{"formula": "Sr₃Ca₅Mn₃Fe₅O₂₄", "sg": "No. 1", "xc": "r2SCAN+U", "electrons per atom (filled shells, Mn 3d)": 4.8, "band centre from the Fermi level (filled shells, Mn 3d) [eV]": -4.07, "electrons per atom (filled shells, Fe 3d)": 5.6, "band centre from the Fermi level (filled shells, Fe 3d) [eV]": -5.98, "electrons per atom (filled shells, O 2p)": 5.1, "band centre from the Fermi level (filled shells, O 2p) [eV]": -2.60}
{"formula": "Hg6Ge2O7", "sg": "C2/m", "xc": "r2SCAN", "electrons per atom (filled shells, O 2p)": 5.1, "band centre from the valence band top (filled shells, O 2p) [eV]": -2.72}
{"formula": "BaMgRu₂O₈", "sg": "No. 147", "xc": "r2SCAN", "shear modulus [GPa]": 22.4, "Young's modulus [GPa]": 51.3, "Poisson ratio": 0.14, "density [g/cm³]": 4.39, "hydrostatic bulk modulus [GPa]": 21.2, "universal anisotropy index": 0.82}
{"formula": "ZnMnTi(PO₄)₃", "sg": "No. 9", "xc": "r2SCAN+U", "elastic constant (C44) [GPa]": 54.9, "elastic constant (C55) [GPa]": 33.6, "elastic constant (C66) [GPa]": 18.2, "elastic constant (C15) [GPa]": -14.3, "elastic constant (C25) [GPa]": 13.1, "elastic constant (C35) [GPa]": 32.7}
{"formula": "C₈H₁₄O₁₂Sr₂", "sg": "No. 14", "xc": "r2SCAN+rVV10", "hole mass (along b) [m_e]": 8.8, "hole mass (at 7° from the normal to the ab plane) [m_e]": 11, "hole mass (at 7° from a) [m_e]": 24}
{"formula": "Sr2Ga2Al2TeS7", "sg": "Cm", "case": "+2.4% uniaxial strain along [100]", "xc": "r2SCAN", "remark": "without LO-TO splitting", "top optical phonon [cm-1]": 464}
{"formula": "double perovskite Ba₂MgMoO₆", "xc": "AFQMC on cohesion (with the RPA's size correction)", "cohesive energy by AFQMC [eV per atom]": 5.72, "share of the cohesive energy that comes from correlation [%]": 45.5}
{"formula": "Mn₂TiGe", "sg": "No. 225", "xc": "r2SCAN", "electrons per atom (filled shells, Ge 4p)": 3.4, "band centre from the Fermi level (filled shells, Ge 4p) [eV]": -3.96}
{"formula": "PuCl3", "sg": "P63/m", "case": "+4.5% biaxial strain in the (0001) plane", "xc": "SOGGA", "net moment [μB/atom]": 1.25}
{"formula": "TiPtCuAl", "sg": "F-43m", "xc": "r2SCAN", "energy of formation [eV/atom]": -0.77}
{"formula": "arsenic telluride (100) [C2/m]/potassium peroxide (111) [Cmce] stack", "xc": "r2SCAN+rVV10", "work of separation [J/m²]": 0.275, "shortest distance across [Å]": 3.10, "interface dipole [eV]": 2.00}
{"formula": "InSb", "sg": "No. 136", "xc": "HSE06", "theoretical band gap [eV]": 0.32, "experiment": "InSb (F-43m): band gap = 0.17 eV (298 K)"}
{"formula": "AlPaTiO₆", "sg": "No. 163", "xc": "r2SCAN", "mean electron mass [m_e]": 7.20}
{"formula": "ZrCrAl6", "sg": "P4/mmm", "xc": "HSE06", "density of states within about 0.2 eV of the Fermi level [states/eV per atom]": 0.254, "spin polarisation near the Fermi level [%]": -34.87, "largest spin moment on one atom [μB]": 3.283}
{"formula": "Zn₂SiS₄", "sg": "No. 121", "case": "p-type carriers", "xc": "HSE06 with spin–orbit coupling", "Seebeck coefficient at 600 K (doping 1e+18 per cm³) [μV/K]": 716, "Seebeck coefficient at 600 K (doping 1e+19 per cm³) [μV/K]": 518, "Seebeck coefficient at 600 K (doping 1e+20 per cm³) [μV/K]": 328, "Seebeck coefficient at 600 K (doping 1e+21 per cm³) [μV/K]": 170}
{"formula": "defect chalcopyrite ZnGa₂S₄", "case": "n-type carriers", "xc": "HSE06 with spin–orbit coupling", "Seebeck coefficient at 900 K (doping 1e+18 per cm³) [μV/K]": -465, "Seebeck coefficient at 900 K (doping 1e+19 per cm³) [μV/K]": -272, "Seebeck coefficient at 900 K (doping 1e+20 per cm³) [μV/K]": -120}
{"formula": "Ga2HfSe2S2", "sg": "P-3m1", "xc": "HSE06", "theoretical least direct gap [eV]": 1.93, "theoretical band gap with spin-orbit coupling [eV]": 1.20}
{"formula": "FeB₂", "sg": "No. 62", "case": "under 15 GPa pressure", "xc": "r2SCAN", "lowest optical phonon at the zone centre (negative if imaginary) [cm⁻¹]": 268.9, "mean lattice thermal conductivity at 300 K [W/(m K)]": 69.22, "mean lattice thermal conductivity at 300 K with a single isotope of each element [W/(m K)]": 72.72}
{"formula": "NiCu2", "sg": "I4/mmm", "case": "on the lattice of PdCu2", "xc": "r2SCAN", "theoretical band gap [eV]": 0.00}
{"formula": "CaSc₂Se₄", "sg": "No. 10", "case": "n-type carriers", "xc": "r2SCAN with spin–orbit coupling", "remark": "The undoped crystal's own electrons and holes change the coefficient by 10 μV/K or more up to 10¹⁸ per cm³ at 900 K, and the second set's often at heavier doping and lower temperature too. Those values hang on the gap, and on giving electrons and holes the same relaxation time. r2SCAN usually makes a gap too narrow. HSE06 gives these bands a gap of 1.42 eV", "highest power factor over relaxation time (300 K) [×10¹⁰ W/(m K² s)]": 7.7, "highest power factor over relaxation time (600 K) [×10¹⁰ W/(m K² s)]": 24, "highest power factor over relaxation time (900 K) [×10¹⁰ W/(m K² s)]": 45}
{"formula": "KLiPb₂Br₆", "sg": "No. 146", "xc": "r2SCAN+rVV10", "energy of formation [eV/atom]": -1.33}
{"formula": "CsCl-type LaCd", "sg": "No. 221", "xc": "r2SCAN", "site moments (La) [μB]": 0.21}
{"formula": "AuAsO₂", "sg": "No. 5", "case": "300 K", "xc": "r2SCAN+rVV10", "frequency below which heat is carried (50%) [cm-1]": 36, "frequency below which heat is carried (90%) [cm-1]": 146}
{"formula": "La₄Ir₃Ga", "sg": "No. 25", "xc": "r2SCAN", "electrons per atom (filled shells, La 5d)": 2.1, "band centre from the Fermi level (filled shells, La 5d) [eV]": -2.35, "electrons per atom (filled shells, La 4f)": 0.2, "band centre from the Fermi level (filled shells, La 4f) [eV]": -1.76, "electrons per atom (filled shells, Ir 5d)": 8.1, "band centre from the Fermi level (filled shells, Ir 5d) [eV]": -2.27}